{"compound": "AlGaFe6", "space_group": "P4/mmm, No. 123", "method": "DFT-r2SCAN", "convex hull distance ΔE_hull [meV per atom]": 7, "cohesive energy [eV/atom]": 4.45, "D(EF) [per eV per atom]": 0.40, "γ_bare [mJ/(mol K²)]": 7.44, "theoretical density [g cm⁻³]": 7.42}
{"compound": "Pd2Ca3Ge3", "space_group": "Cmcm, No. 63", "method": "DFT-r2SCAN", "convex hull distance ΔE_hull [meV per atom]": 32, "cohesive energy [eV/atom]": 4.04, "D(EF) [per eV per atom]": 0.59, "γ_bare [mJ/(mol K²)]": 11.04, "theoretical density [g cm⁻³]": 5.41}
{"compound": "hexagonal V5Si3", "method": "DFT-r2SCAN", "convex hull distance ΔE_hull [meV per atom]": 45, "cohesive energy [eV/atom]": 5.25, "D(EF) [per eV per atom]": 0.56, "γ_bare [mJ/(mol K²)]": 10.48, "theoretical density [g cm⁻³]": 5.36, "experiment": "density = 5.27 g/cm³ (hexagonal, stabilized by carbon, boron or nitrogen)"}
{"compound": "RhRu2YB2", "space_group": "Cmmm, No. 65", "method": "DFT-r2SCAN", "convex hull distance ΔE_hull [meV per atom]": 4, "cohesive energy [eV/atom]": 6.37, "D(EF) [per eV per atom]": 0.52, "γ_bare [mJ/(mol K²)]": 7.32, "theoretical density [g cm⁻³]": 8.81}